compound  space group  functional  phonon entropy at 50 K [J/(mol K)]  phonon entropy at 100 K [J/(mol K)]  phonon entropy at 200 K [J/(mol K)]  phonon entropy at 298 K [J/(mol K)]  phonon entropy at 600 K [J/(mol K)]  phonon entropy at 1000 K [J/(mol K)]  expt.
rhombohedral ordered Cd0.8Zn0.2Te  R3m  r2SCAN+rVV10  20.0  43.2  73.8  93.0  127.4  152.8  -
orthorhombic ordered SnSe0.5S0.5  Pmn21  r2SCAN+rVV10  14.8  35.4  64.6  83.4  117.6  142.8  -
rhombohedral MgO6PtSc2  R-3  DFT-r2SCAN  6  30  99  164  311  432  -
cubic Ni2O7Y2  Fd-3m  r2SCAN+U  8  34  108  178  340  473  -
rock-salt ScN  Fm-3m  DFT-r2SCAN  0.4  3.8  17.0  30.2  60.0  84.2  standard entropy = 7.1 cal/(mol K) (298 K)
orthorhombic As2Sr2Zn  Cmc21  r2SCAN+rVV10  25.0  75.0  148.0  195.5  281.0  344.5  -
rhombohedral MgO3Pt  R3c  DFT-r2SCAN  3.0  14.5  46.0  77.5  150.0  210.0  -
rhombohedral CdInPSe  R3m  r2SCAN+rVV10  26.0  60.8  113.6  149.6  216.8  267.2  -
rhombohedral Ba3F3Se  R-3  r2SCAN+rVV10  36.4  102.9  202.3  267.4  387.1  475.3  -
orthorhombic caesium chromate (Cs2CrO4)  Pnma  DFT-r2SCAN  45.5  100.8  175.7  227.5  332.5  417.2  standard entropy = 229 J/(mol K) (orthorhombic)
monoclinic Cu2O4Sc  C2/c  DFT-r2SCAN  4.2  23.1  73.5  121.1  225.4  310.1  -
rhombohedral MnO24P6Zr4  R-3  r2SCAN+U  46  161  399  602  1071  1474  -
cubic SbSc3Te3  I4132  r2SCAN+rVV10  35.7  102.9  203.0  268.1  387.1  476.0  -
trigonal O6PdTeTi  P-31c  DFT-r2SCAN  9.0  37.8  101.7  160.2  292.5  401.4  -
cubic Au3Lu3Sb4  I-43d  DFT-r2SCAN  84  205  360  457  629  756  -
GdInO3  P63cm  DFT-r2SCAN  8.0  30.0  74.5  111.5  189.5  251.0  -
orthorhombic samarium(III) bromide (SmBr3)  Cmcm  r2SCAN+rVV10  26.8  71.2  131.6  170.0  238.8  289.2  -
tetragonal CuMnSe4SnZn  I-4  r2SCAN+rVV10  59.2  137.6  252.0  327.2  463.2  564.8  -
cubic Al18Mg3Ti2  Fd-3m  DFT-r2SCAN  23  133  386  580  957  1244  -
tetragonal CuSb2Y  P4/nmm  DFT-r2SCAN  24.8  68.4  128.8  167.2  235.6  286.4  -
orthorhombic AlScSe3  Pnma  r2SCAN+rVV10  18.5  55.5  117.5  161.5  244.5  307.0  -
tetragonal CsF4Mn  P4/n  r2SCAN+U  27.0  68.4  135.6  184.2  280.2  355.2  -
monoclinic ordered CdSnSb1.5P0.5  C2  r2SCAN+rVV10  32.8  73.2  130.4  167.6  235.6  286.0  -
hexagonal AlInO3  P63/mmc  DFT-r2SCAN  3.5  15.0  46.5  77.5  150.0  210.0  -
hexagonal As2CoZr6  P-62m  DFT-r2SCAN  21.6  91.8  214.2  297.0  449.1  563.4  -
Tl2Mn(SO4)2·6H2O  P21/c  r2SCAN+U+rVV10  93  211  400  552  896  1203  -
BaInGeF  P4/nmm  r2SCAN+rVV10  22.8  61.6  118.8  156.4  224.4  275.2  -
YCuTe2  P3m1  r2SCAN+rVV10  25.6  68.8  128.8  166.8  235.6  286.0  -
CH3O3PSn  P21/c  r2SCAN+rVV10  19.8  50.4  103.5  145.8  245.7  336.6  -
triclinic IrO9P3  P-1  DFT-r2SCAN  14  48  124  192  359  506  -
CuSc5Se8  F-43m  DFT-r2SCAN  56  172  363  490  727  904  -
RbK(BH4)2  R-3m  DFT-r2SCAN  23  64  134  187  306  418  -